compound & space group & system & method & result \\
\hline
tetragonal Au2Pt5Mg & I4/mmm, no. 139 & - & r2SCAN meta-GGA & states at the Fermi level per eV per atom of its element (Pt 5d) 1.15; states at the Fermi level per eV per atom of its element (Au 5d) 0.24 \\
tetragonal Cd2Cs2PSb & P4mm, no. 99 & - & r2SCAN meta-GGA & density 5.327 g/cm³; mean distance to the nearest neighbour 3.119 Å; lattice constant a 4.756 Å; lattice constant c 8.867 Å; mean distance from Sb to its 4 nearest neighbours 2.940 Å \\
rhombohedral Cr3Nb2Si & R-3m, no. 166 & - & r2SCAN meta-GGA & field gradient Vzz (Nb) -3.29 ×10²¹ V/m²; field gradient's asymmetry (Nb) 0.00; quadrupole coupling size (Nb) 25.5 MHz; highest NQR line (Nb) 4.24 MHz; field gradient Vzz (Cr) 4.86 ×10²¹ V/m²; field gradient's asymmetry (Cr) 0.94 \\
defect chalcopyrite In2CdTe4 & - & - & r2SCAN and r2SCAN+rVV10 & electronic permittivity 8.45; ionic permittivity 3.01; refractive index 2.91; birefringence 0.008; reflectance below the gap 0.238; electronic polarisability 42.0 Å³ per formula unit \\
rhombohedral AuTa14S2 & R-3, no. 148 & (10-11) face, top layer Ta, then Au and, on the other side, top layer Ta, then Ta and S & r2SCAN meta-GGA & mean surface energy 2.43 J/m²; mean tensile surface stress averaged over directions 2.5 N/m \\
tetragonal SnIn2ZnP4 & I-42m, no. 121 & - & a thermal average over PBEsol's bands (fitted to HSE06's) & electrons' conductivity mass on HSE06's bands 0.108 mₑ \\
HfNbMn3Zn & P63mc & (11-20) surface & r2SCAN meta-GGA & work function 3.97 eV \\
tetragonal Ga2CoFeRe2Mo2 & P-4m2, no. 115 & - & r2SCAN meta-GGA & net moment 0.45 μB/atom \\
Bi7Ta3O18 & C2/m & holes & HSE06 hybrid DFT & highest power factor over relaxation time (300 K) 4.0 ×10¹⁰ W/(m K² s); highest power factor over relaxation time (600 K) 6.0 ×10¹⁰ W/(m K² s); highest power factor over relaxation time (900 K) 6.9 ×10¹⁰ W/(m K² s) \\
rhombohedral Sr6ScAlB6O18 & R-3, no. 148 & - & Slack's formula on r2SCAN's elastic constants & lattice thermal conductivity at 300 K by Slack's formula 4.1 W/(m K) \\
half-Heusler AlLiSi & - & (110) face, top layer AlLiSi, then AlLiSi & r2SCAN meta-GGA & empty surface states below conduction bottom 0.20 eV; tensile surface stress averaged over directions 0.4 N/m \\
orthorhombic Fe2Ti4As3 & Amm2, no. 38 & - & r2SCAN meta-GGA & net moment 0.00 μB/atom \\